Computed values

Crystal; Symmetry; Method; Formation energy from the elements [eV atom⁻¹]; expt.
TiIr7; Fm-3m; HSE06; -0.46; -
Pt3PbSb2; Cmcm; MACE-MPA-0 (machine-learned potential); -0.40; -
C5H3NI2; Fmm2; r2SCAN+rVV10; 0.14; -
CeMoO4Cl; Pc; B3LYP; -2.76; -
BaSr2CaSe4; P2/m; PET-MAD-S 1.6+D3(BJ) (machine-learned potential); -2.38; -
LiMg2Ni3H9; P-3m1; RPA@r2SCAN; -0.14; -
CsSrPdF6; Imma; r²SCAN; -2.79; -
EuF2; Pnma; r²SCAN; -4.08; EuF2 (Fm-3m): formation enthalpy -1188 kJ/mol, or -4.104 eV/atom